Simulation summary

Al3Ta2C4 [P63/mmc, No. 194]
functional: PET-MAD-S 1.6 (machine-learned potential)
volume of the unit cell: 200.3 Å³
number of atoms in the cell: 18

VBe12 [I4/mmm]
functional: DFT-r2SCAN
unit cell volume: 215.3 Å³
number of formula units Z: 2

AlB3P2As2 [R3m]
functional: DFT (LDA)
unit-cell volume (hexagonal axes, Z = 3): 344.7 Å³

AuLiTe4 [P2/c]
functional: PBE+D3
cell volume V: 338.4 Å³
number of atoms in the cell: 12